Calculated properties

* orthorhombic Co2Bi2O5 (Pca2_1, #29): r2SCAN+U+rVV10 unit cell volume (Z = 8) 1085 Å³, volume per atom 15.07 Å³
* Al4Se3Te3 (P2/m): PBE+D3(BJ) unit cell volume 239.9 Å³, number of atoms in the cell 10
* BaSi3P2S4 (P21): r2SCAN+rVV10 unit cell volume 454.0 Å³, number of formula units Z 2, volume per atom 22.70 Å³
* cubic VHf3C4 (Pm-3m, #221): DFT-LDA unit cell volume 88.98 Å³, number of formula units Z 1
* cubic TiSnO4 (F-43m, #216): AM05 unit cell volume (Z = 4) 639.6 Å³, volume per atom 26.65 Å³
* CaF2-type Si2Ni: r²SCAN volume of the unit cell 157.3 Å³, number of atoms in the cell 12
* trigonal TiWSiC3 (P3m1, #156): HSE cell volume (6 atoms) 71.83 Å³
* trigonal GaTm2SiSe4 (P-3m1, #164): HSE volume of the unit cell (16 atoms) 445.0 Å³